Computed values

Compound  Space group  Theory  Result
Cu₄MnSe₄  I4̄2m  r2SCAN  volume of the conventional unit cell (18 atoms) 349.0 Å³; volume per atom 19.39 Å³
Hf6NiAl2  P-62m  PBEsol  unit cell volume 170.9 Å³; number of atoms in the cell 9; volume per atom 18.99 Å³
Ta2Nb4C3N3  P3m1  HSE06  cell volume V (Z = 1) 128.6 Å³; volume per atom 10.72 Å³
Hf₉Ta₇N₂₄  Pm  r2SCAN  unit cell volume 421.6 Å³; number of formula units Z 1
PaPtCuSi₂  I4̄m2  r2SCAN  unit cell volume (10 atoms) 163.4 Å³
Rb₃LuSc₂Po₆  C2/m  LC-ωPBE  unit-cell volume (Z = 2) 877.0 Å³
CdHgZn₂Te₄  Cm  PET-OMat-S (machine-learned potential)  unit cell volume 527.4 Å³; number of atoms in the cell 16; volume per atom 32.96 Å³
Pt₃PbSb₂  Cmcm  r2SCAN  conventional cell volume (Z = 4) 512.6 Å³; volume per atom 21.36 Å³
LiMgAuSn  F4̄3m  WC  conventional cell volume (16 atoms) 291.7 Å³
Ca₂SbH  P4/nmm  PBEsol  cell volume V (8 atoms) 176.1 Å³
Ca₈In₂SiN₄  Ibam  r2SCAN  volume of the conventional unit cell 1355 Å³; number of formula units Z 4
RbScO₂  P6₃/mmc  PET-OMAD-S (machine-learned potential)  cell volume (8 atoms) 114.7 Å³; volume per atom 14.34 Å³
LaPdP  P6̄m2  PET-OMAD-S (machine-learned potential)  unit cell volume (Z = 1) 61.38 Å³; volume per atom 20.46 Å³
GaScAlInN₄  Cm  PBE  volume of the conventional unit cell (16 atoms) 171.1 Å³
Fe₄Co  I4/mmm  PBEsol  cell volume (Z = 2) 110.6 Å³; volume per atom 11.06 Å³
tin dioxide  P6₂22  PET-OMAD-S+D3(BJ) (machine-learned potential)  cell volume V 199.2 Å³; number of atoms in the cell 9
CoNiB₂  Amm2  PBEsol  conventional cell volume (Z = 2) 61.65 Å³
NpO₂I  P2₁/m  r2SCAN+rVV10  volume of the conventional unit cell 179.8 Å³; number of atoms in the cell 8
ZrGeSb  P4/nmm  PBE  unit cell volume (6 atoms) 130.5 Å³
rock-salt iron(II) oxide  -  PET-OMat-S (machine-learned potential)  cell volume V (Z = 4) 84.74 Å³
FeCo₂  P4/mmm  r2SCAN  unit cell volume (6 atoms) 67.56 Å³
ordered Si₁.₅Ge₀.₅C  Cmc2₁  r2SCAN  unit cell volume 316.6 Å³; number of atoms in the cell 24
TiLi2Al  Fm-3m  SevenNet-l3i5 (machine-learned potential)  conventional cell volume 241.0 Å³; number of atoms in the cell 16
Sr₄Bi₂O  I4/mmm  MACE-MPA-0 (machine-learned potential)  unit cell volume 448.3 Å³; number of atoms in the cell 14; volume per atom 32.02 Å³
ZnSiO3  Imm2  MACE-MPA-0 (machine-learned potential)  unit cell volume (Z = 4) 183.3 Å³
MgZnSe₂  P3m1  PBE  cell volume 100.9 Å³; number of formula units Z 1
IrBi2  P21/c  PBE  conventional cell volume 313.2 Å³; number of formula units Z 4
KScPt₃  P4mm  r2SCAN+rVV10  conventional cell volume 992.4 Å³; number of formula units Z 8
Fe₂GeO₅  P2₁/c  r2SCAN  cell volume V (Z = 4) 309.8 Å³
TaZnAg  P4/nmm  PET-OMat-S (machine-learned potential)  unit cell volume 100.9 Å³; number of formula units Z 2
YZr₂Cu₉  R3̄m  r2SCAN  conventional cell volume (hexagonal axes, 36 atoms) 530.6 Å³; volume per atom 14.74 Å³
BaDy2CuO5  Pnma  r2SCAN  conventional cell volume (36 atoms) 490.3 Å³